compound	symmetry	method	spin-spiral energy gain over the lowest collinear state [meV per magnetic atom]	turn angle per unit length of the magnetic spiral [° per nm]	departure from collinearity between the closest mutually rotated neighbouring moments in the spiral [deg]
Cu2CrO5	C2/m	r²SCAN+U	0.0	0	0.00